Simulation summary

crystal & space group & case & theory & remark & result \\
\hline
CuIn2PS2 & I-4m2, tetragonal & N incorporated on the S sublattice & r²SCAN with HSE06 band edges & further charges may be stable & luminescence band width at 300 K for capture of an electron by the defect with charge 0 0.22 eV \\
LaOsO3 & Pnma, orthorhombic & - & r2SCAN & - & formation energy -2.18 eV per atom \\
Ra2ScAmO6 & Fm-3m, cubic & - & r2SCAN & - & energy separation to the next valence band of the same spin 0.10 eV \\
In3Al5P6Bi2 & R3m, rhombohedral & - & PET-MAD-S 1.6 (machine-learned potential) & - & softest optical mode frequency at q = 0 (negative if unstable) 19.59 cm-1 \\
Ca2AgAuCu2Si4 & C222 & - & rev-vdW-DF2 & - & calculated band-gap energy 0.00 eV \\
BaMg2Pt2 & I4/mmm, tetragonal & - & r2SCAN & - & unscreened Drude plasma energy 4.38 eV; minimum unscreened ħω_p over polarizations 3.77 eV; lowest bulk plasmon energy 6.60 eV; solar absorptivity of the opaque material 43 %; fraction of daylight transmitted by a 10-nm-thick film 36 %; energy width ΔE of the hyperbolic window 0.00 eV \\
K2PdCl4F2 & I4/mmm, tetragonal & - & r2SCAN & - & Cl quadrupolar coupling constant CQ (absolute value) 50.3 MHz; highest-frequency Cl NQR line 25.2 MHz; electric field gradient (EFG) Vzz at fluorine nuclei 22.4 ×10²¹ V/m²; asymmetry parameter of the electric field gradient at F 0.00 \\
Lu3AgO6 & P-1, triclinic & - & HSE06 & - & calculated band-gap energy 2.19 eV \\
Ca2In5Bi & Pbam & - & r2SCAN & - & average volume of calcium atoms by Bader partitioning 14.7 Å³; average volume of indium atoms by Bader partitioning 29.6 Å³; average volume of bismuth atoms by Bader partitioning 36.6 Å³ \\
Mg2Hg4Se5S & P1, triclinic & - & LDA & doubtful: it includes the strain energy of another functional's geometry & formation energy -0.54 eV per atom \\
CsErTa6Br18 & P-31c, trigonal & - & r²SCAN+rVV10 shifted to the HSE06 gap & - & refractive index perpendicular to the c axis at 589 nm 2.80; refractive index along the c axis at 589 nm 1.92 \\
Mn3Ag3O4 & R-3m, rhombohedral & - & HSE06 & not the ground state & calculated band-gap energy 0.00 eV \\
Sc6Ir3CuAg2 & Immm, orthorhombic & - & r2SCAN & - & formation energy -0.73 eV per atom \\
Hf2Ga(321) & I4/mcm, tetragonal & - & r2SCAN & - & surface energy σ 2.13 J m⁻² \\
SmTlS2(11-20) & R-3m, rhombohedral & 4.1 Å thin film & r2SCAN & - & surface electron affinity 4.63 eV \\
LaZn3Al & I4mm, tetragonal & +1.6% uniaxial strain parallel to [110] & r2SCAN & - & average volume per atom 19.8 Å3/atom \\
Gd6H2C3O & C2/m & - & r2SCAN & - & electric field gradient (EFG) Vzz at hydrogen nuclei -0.05 ×10²¹ V/m²; asymmetry parameter of the electric field gradient at H 0.86; H quadrupolar coupling constant CQ (absolute value) 0.0037 MHz; highest-frequency H NQR line 0.0036 MHz; electric field gradient (EFG) Vzz at oxygen nuclei -1.12 ×10²¹ V/m²; asymmetry parameter of the electric field gradient at O 0.17 \\
Ba2Zn2As3 & C2/m & at 300 K & r²SCAN+rVV10 & - & phonon frequency at 50% of cumulative κ_lat (grain size 100 nm) 45 cm-1; phonon frequency at 90% of cumulative κ_lat (grain size 100 nm) 102 cm-1 \\
Ti4CoNi3 & Cm, monoclinic & - & r2SCAN & - & formation energy -0.37 eV per atom \\
BaGeSi3O9 & P-6c2 & electrons & HSE06 + SOC & - & largest ratio of power factor to scattering time at 300 K 3.1 ×10¹⁰ W/(m K² s); largest ratio of power factor to scattering time at 600 K 8.2 ×10¹⁰ W/(m K² s); largest ratio of power factor to scattering time at 900 K 15 ×10¹⁰ W/(m K² s) \\
ordered Ta2W0.5Mo2.5 & P4/mmm, tetragonal & - & r2SCAN & - & CIELAB lightness L* 77; CIE 1976 a* coordinate 3; b* value 1; CIE 1976 a,b chroma 3 \\
Ba2MgAs2 & Cmc2_1, orthorhombic & - & r²SCAN+rVV10 & - & Ba-projected mean phonon frequency 86 cm-1; Mg-projected mean phonon frequency 215 cm-1; As-projected mean phonon frequency 129 cm-1 \\
Sb(0001) on N-ended MoN(11−20) (δ-MoN structure) & - & - & r²SCAN+rVV10 & - & ideal work of separation 0.380 J m⁻²; work of adhesion (capped at twice the metal surface energy) 0.383 J m⁻²; Young contact angle θY 74.0 degrees; interfacial spacing d 2.26 Å \\
glassy (HfO2)0.691(TiO2)0.278(Nb2O5)0.031 & - & - & r²SCAN+rVV10 & a learned potential made the glass & density ρ 7.680 g/cc; E-modulus 136 GPa; mean number of nearest neighbours around a cation 6.18; mean bond distance 2.056 Å; per-atom formation energy -3.55 eV per atom \\
Ag(111) on Ta2C(0001) (anti-CdI2 structure) & - & - & r²SCAN+rVV10 & - & ideal work of separation 3.24 J m⁻²; work of adhesion (capped at twice the metal surface energy) 2.48 J m⁻²; Young contact angle θY 0 degrees; interfacial spacing d 2.41 Å \\
CoSb2-type RhP2 & - & CB electrons & r²SCAN + SOC & The undoped crystal's own electrons and holes change the coefficient by 10 μV/K or more up to 10¹⁹ per cm³ at 600 K and up to 10²⁰ at 900 K, and the second set's often at heavier doping and lower temperature too. Those values, of which some even have their sign reversed, hang on the gap, and on giving electrons and holes the same relaxation time. r2SCAN usually makes a gap too narrow. HSE06 gives these bands a gap of 0.81 eV & thermoelectric power (TEP) at 900 K with doping of 1e+18 per cubic centimetre 242 μV K⁻¹; thermoelectric power (TEP) at 900 K with doping of 1e+19 per cubic centimetre 170 μV K⁻¹; thermoelectric power (TEP) at 900 K with doping of 1e+20 per cubic centimetre -273 μV K⁻¹; thermoelectric power (TEP) at 900 K with doping of 1e+21 per cubic centimetre -190 μV K⁻¹ \\
Nb3O8 & Pmma, orthorhombic & - & r2SCAN & - & magnetic moment per atom 0.09 μB per atom \\
YMnIrSi2 & I-4m2, tetragonal & - & r2SCAN & - & electric field gradient (EFG) Vzz at silicon nuclei -1.26 ×10²¹ V/m² \\
rock-salt BaO & Fm-3m & Ba vacancy & r²SCAN with HSE06 band edges & - & E_ZPL (electron capture, initial charge -1) 2.57 eV; Franck–Condon relaxation energy on electron trapping by the -1 charge state 0.68 eV; mean phonon energy ħω for electron capture at q = -1 35 meV; lower limit of the Huang-Rhys parameter for electron capture at q = -1 19.5; classical electron capture barrier for charge state -1 1.31 eV; emission maximum assuming radiative electron capture by a center of charge -1 1.89 eV \\
TbN & Fm-3m & at 300 K & r2SCAN & - & phonon frequency at 50% of cumulative κ_lat (grain size 100 nm) 125 cm-1; phonon frequency at 90% of cumulative κ_lat (grain size 100 nm) 341 cm-1 \\
NaCa2Cl5 & Cmcm & La on Ca's site & the study of a defect in HSE06 (with r²SCAN+rVV10's lattice and size correction) & - & HSE06 acceptor ionisation energy of the defect, measured from the top of the valence band 6.10 eV; HSE06 depth of the defect's deepest level from the nearer band edge 1.33 eV; impurity donor depth below the bottom of the conduction band with the HSE06 hybrid functional 1.33 eV \\
TiPH & P-6m2, hexagonal & - & r2SCAN & - & average Bader charge of Ti 1.58 e; average Bader charge of P -1.13 e; average Bader charge of H -0.46 e \\